Calculated properties

crystal & symmetry & functional & remark & result \\
\hline
SnHf2 & Pnma, orthorhombic & r2SCAN & - & total magnetic moment 0.00 μB per formula unit \\
Hg5TeS4 & P3m1, trigonal & r2SCAN+rVV10 & - & magnetic moment 0.00 μB/formula unit \\
C10H12Br4Cl2CuN2O & P-1 & r2SCAN+rVV10 & - & total spin moment 1.00 μB/formula unit \\
NbTlRbBr6 & C2/c, monoclinic & r2SCAN+rVV10 & - & total magnetic moment per formula unit 1.00 μB \\
AlNiFeMn & F-43m, cubic & PBEsol & - & magnetic moment 4.00 μB/formula unit \\
VTi3Li2N6 & C2/m, monoclinic & PBEsol & - & net magnetic moment 0.00 μB per formula unit \\
VInNAs & P3m1, trigonal & LDA & - & magnetic moment 0.00 μB per formula unit \\
Rh3Np & R-3m, rhombohedral & r2SCAN & another spin order may be lower & magnetic moment per formula unit 2.04 μB \\